Task: estimate the r2SCAN with HSE06 band edges result for SrGe/Ge(110).
Answer: n-type Schottky barrier 0.552 eV and p-type Schottky barrier 0.101 eV

Q: What does DFT-r2SCAN give for TiNi₄S₄ [I4̄2m, no. 121]?
A: The formation energy per atom is -0.66 eV/atom.

Task: estimate the DFT-r2SCAN result for AgAu₄Sn [C2/m, no. 12].
Answer: Fermi-level DOS including spin-orbit effects 0.25 per eV per atom

Task: estimate the DFT-r2SCAN result for Bi/Sr site exchange in strontium bismuth tantalate [Aea2, no. 41] (charge: 0) (remark: Another defect let the crystal relax to a form that is 5 meV per atom lower, so the crystal is unstable at 0 K).
Answer: formation energy of a pair of neighbouring anti-site defects 0.76 eV